{"compound": "PtCu6In", "space_group": "P-6m2", "method": "r²SCAN", "lattice parameter a [Å]": 5.307, "cell length c [Å]": 4.304, "ρ_calc [g/cc]": 10.93, "average nearest-neighbour interatomic distance [Å]": 2.585, "minimum first-shell distance around Cu [Å]": 2.519, "longest Cu–X distance (X = first-shell neighbor) [Å]": 2.788}
{"compound": "MoO3", "space_group": "P4/nmm", "system": "holes", "method": "HSE06 + spin-orbit coupling", "(S²σ/τ)_max at T = 300 K [×10¹⁰ W/(m K² s)]": 15, "(S²σ/τ)_max at T = 600 K [×10¹⁰ W/(m K² s)]": 29, "(S²σ/τ)_max at T = 900 K [×10¹⁰ W/(m K² s)]": 42}